Calculated properties

Q: What does r2SCAN give for Dy2ReB6 in Pbam?
A: The real permittivity ε′ at 633 nm is 10 and the absorptive part ε2 of the complex permittivity for 633 nm light is 12.

Q: What does r2SCAN give for ZrCoNi₄ in F-43m?
A: The real permittivity ε′ at 633 nm is -12 and the absorptive part ε2 of the complex permittivity for 633 nm light is 22.